DFT results

Calculations on trigonal niobium hemicarbide (Nb2C) (P-3m1) with LDA yield a conventional cell volume of 40.72 Å³, a number of formula units Z of 1 and a volume per atom of 13.57 Å³.